r2SCAN predicts that La<sub>2</sub>Ag<sub>3</sub>Al (space group Fmmm) has an energy of formation of -0.3 eV per atom. vdW-DF3-opt1 gives Sc<sub>2</sub>BiSe (space group Pmmn) (remark: doubtful: it includes the strain energy of another functional's geometry) an energy of formation of -1.2 eV per atom. PBEsol predicts that Ba<sub>2</sub>Cu<sub>2</sub>CoO<sub>2</sub>Se<sub>2</sub> (space group I4/mmm) has an energy of formation of -1.3 eV per atom. r2SCAN predicts that BaTa<sub>6</sub>O<sub>16</sub> (space group Amm2) has an energy of formation of -3.2 eV per atom. PBEsol gives Sr<sub>2</sub>TiSnO<sub>6</sub> (space group C2/m) an energy of formation of -2.8 eV per atom. r2SCAN predicts that CaIn<sub>3</sub>Ge<sub>4</sub> (space group I-4m2) has an energy of formation of -0.1 eV per atom. r2SCAN+rVV10 predicts that C<sub>21</sub>H<sub>13</sub>BF<sub>2</sub>N<sub>2</sub>S (space group P-1) has an energy of formation of -0.2 eV per atom. HSE06 gives SrLaAg<sub>2</sub>Sn<sub>2</sub> (space group P-3m1) an energy of formation of -0.6 eV per atom. MS2 predicts that Ta<sub>2</sub>RuAl (space group Immm) has an energy of formation of -0.3 eV per atom. Experiment gives CsIO3 (phase not stated) a formation enthalpy of -526.3 kJ/mol (298 K). r2SCANh gives CsIO3 (space group R3m) an energy of formation of -1.0 eV per atom. r2SCAN+rVV10 gives Sr5Zr2Ti2NbN10 (space group P4) an energy of formation of -1.6 eV per atom. r2SCAN gives NbPd<sub>6</sub>Au<sub>5</sub> (space group Cmmm) an energy of formation of -0.2 eV per atom. r2SCAN predicts that Sc<sub>2</sub>ZrPt<sub>9</sub> (space group P4/mmm) has an energy of formation of -1.1 eV per atom.